Crystal & Symmetry & Method & Mean electron mass [electron masses] \\
\hline
ordered AuAlS1.5Te0.5 & #5 & SCAN & 0.26 \\